Within hybrid DFT (HSE06), a random alloy of Al3.778In0.222C3 (R-3m) is found to have a band gap to the lowest conduction band at (0, 0.5, 1) on the Brillouin zone boundary of 2.17 eV.